DFT results

Crystal & Space group & Functional & Result \\
\hline
Ca3AuSb & P21/m & r2SCAN+rVV10 & energy above hull 96 meV/atom; cohesive energy 3.54 eV/atom; states at Fermi level 0.34 per eV per atom; unenhanced Sommerfeld coefficient 4.05 mJ/(mol K²); density 5.01 g/cm³; formation energy with spin-orbit coupling -0.894 eV/atom \\
Ir1 Te2 Ti6 & P-62m & r²SCAN & energy above hull 73 meV/atom; cohesive energy 5.01 eV/atom; states at Fermi level 0.76 per eV per atom; unenhanced Sommerfeld coefficient 16.20 mJ/(mol K²); density 7.56 g/cm³; formation energy with spin-orbit coupling -0.591 eV/atom \\
Mn1 Nb1 Rh6 & P4/mmm & r²SCAN & energy above hull 3 meV/atom; cohesive energy 5.69 eV/atom; states at Fermi level 0.77 per eV per atom; unenhanced Sommerfeld coefficient 14.48 mJ/(mol K²); density 11.23 g/cm³ \\
As1 Ga1 Y2 & Cmcm & r²SCAN & energy above hull 15 meV/atom; cohesive energy 4.76 eV/atom; states at Fermi level 0.38 per eV per atom; unenhanced Sommerfeld coefficient 3.64 mJ/(mol K²); density 5.46 g/cm³ \\
Hf1 Mg1 Zr2 & P4/mmm & r²SCAN & energy above hull 26 meV/atom; cohesive energy 4.86 eV/atom; states at Fermi level 0.96 per eV per atom; unenhanced Sommerfeld coefficient 9.08 mJ/(mol K²); density 6.97 g/cm³; formation energy with spin-orbit coupling -0.003 eV/atom \\
Ge1 Rh1 Y1 & Pnma & r²SCAN & energy above hull 0.0 meV/atom; cohesive energy 5.53 eV/atom; states at Fermi level 0.40 per eV per atom; unenhanced Sommerfeld coefficient 2.82 mJ/(mol K²); density 7.83 g/cm³ \\
Al1 Ca1 Pd2 & Pmmn & r²SCAN & energy above hull 62 meV/atom; cohesive energy 4.26 eV/atom; states at Fermi level 0.31 per eV per atom; unenhanced Sommerfeld coefficient 2.88 mJ/(mol K²); density 5.80 g/cm³ \\
Al1 Mg3 Sn4 Sr2 & P-4m2 & r²SCAN & energy above hull 58 meV/atom; cohesive energy 2.95 eV/atom; states at Fermi level 0.20 per eV per atom; unenhanced Sommerfeld coefficient 4.7 mJ/(mol K²); density 4.52 g/cm³; formation energy with spin-orbit coupling -0.412 eV/atom \\
Ag1 Ba2 Tl3 & Cm & r²SCAN & energy above hull 17 meV/atom; cohesive energy 2.64 eV/atom; states at Fermi level 0.60 per eV per atom; unenhanced Sommerfeld coefficient 8.46 mJ/(mol K²); density 8.42 g/cm³; formation energy with spin-orbit coupling -0.488 eV/atom \\
Co3Ge7 & Im-3m & r²SCAN & energy above hull 102 meV/atom; cohesive energy 4.09 eV/atom; states at Fermi level 0.17 per eV per atom; unenhanced Sommerfeld coefficient 4.1 mJ/(mol K²); density 7.90 g/cm³ \\
Al14 Cr1 & P42/mnm & r²SCAN & energy above hull 89 meV/atom; cohesive energy 3.55 eV/atom; states at Fermi level 0.41 per eV per atom; unenhanced Sommerfeld coefficient 14.4 mJ/(mol K²); density 2.99 g/cm³ \\
Nb1 O3 Sr1 & I4/mcm & r²SCAN & energy above hull 1 meV/atom; cohesive energy 6.44 eV/atom; states at Fermi level 0.25 per eV per atom; unenhanced Sommerfeld coefficient 2.90 mJ/(mol K²); density 5.79 g/cm³ \\